r2SCAN+rVV10 predicts that RbIn$_3$Br$_6$ in #14 has a convex hull distance ΔE$_{hull}$ of 40 meV atom⁻¹, a crystal binding energy relative to isolated atoms of 2.85 eV/atom and a mass density of 4.43 g cm⁻³.

r2SCAN+U+rVV10 predicts that Rb$_2$Fe$_2$I$_7$ in #8 has a VBM offset between the two spin channels of 0.22 eV and a width of the fully spin-polarized energy window above the CBM of 2.72 eV.

r2SCAN gives BaAl$_4$ in #139 a ΔE$_f$ of -0.28 eV/atom. In the lab, it shows a formation enthalpy of -28 kcal/mol (298 K).

r2SCAN+rVV10 shifted to the HSE06 gap gives C$_{28}$H$_{40}$Cl$_4$N$_2$Nb in #1 a calculated optical absorption onset relative to E$_g$ of 0.92 eV, a direct absorption edge (α = 10 μm⁻¹) of 2.42 eV, an α$_{direct}$ at λ = 589 nm of 0.28 per μm and an ideal solar cell efficiency for a 0.5 μm thick absorber with direct absorption only of 7.0 %.

HSE06 predicts that Ca$_5$Al$_2$Sb$_6$ in #55 has a calculated energy gap of 0.63 eV. When it is measured, the optical gap is 0.65 eV (Ca5Ga2As6 type, optical absorption).

r2SCAN+rVV10 gives GeBrI in #12 (remark: without LO-TO splitting) a top zone-centre optical mode of 187 cm⁻¹.

r2SCAN predicts that ordered Cs$_{0.5}$Na$_{0.5}$AcO$_2$ in #63 has a calculated energy gap of 3.51 eV.

r2SCAN predicts that ZrNi$_4$Ag in #216 has a ΔE$_f$ of -0.32 eV/atom.

r2SCAN gives Ba$_8$PtAu$_4$ in #166 a shortest Ba–Pt distance of 3.20 Å and a shortest Ba–Au distance of 3.23 Å.

r2SCAN gives NiAuSn$_2$ in #59 an optical dielectric constant (real part, 633 nm) of -11 and an imaginary dielectric function ε$_2$(633 nm) of 20.

r2SCAN gives ordered BaZn$_2$Ga$_{0.5}$Al$_{1.5}$ in #115 a Ga NQCC (absolute value) of 18.2 MHz and a Ga NQR frequency ν$_{NQR}$ (highest line) of 9.11 MHz.

HSE06 gives the titanium–yttrium complex (Ti$_{\mathrm{Zr}}$–Y$_{\mathrm{Zr}}$) in monoclinic ZrO$_2$ (remark: the host may rearrange around Ti_Zr–Y_Zr(+1); the host may rearrange around Ti_Zr(+2); the host may rearrange around Y_Zr(+1)) an E$_{bind}$ for Fermi level at the host's own trapped hole's level (positive = bound) of 0.17 eV.